r²SCAN+rVV10 and HSE06 gives hexagonal La3AlVSe7 in P6_3, no. 173 a largest squared electromechanical coupling factor for thickness-shear vibration of 16.6 %, a maximum e31,f of a clamped film of 1.18 C m⁻² and a maximum thin-film energy harvesting figure of merit of 8.3 GPa.
r²SCAN+U and HSE06 gives tetragonal Sr3FeSbO7 in I4mm, no. 107 a largest squared electromechanical coupling factor for thickness-shear vibration of 4.2 %, a maximum e31,f of a clamped film of 0.58 C m⁻² and a maximum thin-film energy harvesting figure of merit of 2.4 GPa.
r2SCAN predicts that monoclinic bismuth vanadium tetraoxide (BiVO4) in C2, no. 5 has a largest squared electromechanical coupling factor for thickness-shear vibration of 34.1 %, a maximum e31,f of a clamped film of 1.76 C m⁻² and a maximum thin-film energy harvesting figure of merit of 32.2 GPa.
r²SCAN+rVV10 and r²SCAN predicts that orthorhombic bismuthyl nitrate (BiO(NO3)) in Aem2, no. 39 has a largest squared electromechanical coupling factor for thickness-shear vibration of 8.0 %, a maximum e31,f of a clamped film of 0.73 C m⁻² and a maximum thin-film energy harvesting figure of merit of 2.9 GPa.
r²SCAN+rVV10 and r²SCAN predicts that orthorhombic tin(II) oxide (SnO) in Pmn2_1, no. 31 has a largest squared electromechanical coupling factor for thickness-shear vibration of 26.1 %, a maximum e31,f of a clamped film of 0.68 C m⁻² and a maximum thin-film energy harvesting figure of merit of 4.0 GPa.